Calculated properties

crystal; symmetry; method; volume of the unit cell [Å³]; number of formula units Z; volume per atom [Å³]
orthorhombic Sn2SeTe; No. 25; SCAN+rVV10; 120.1; 1; 30.02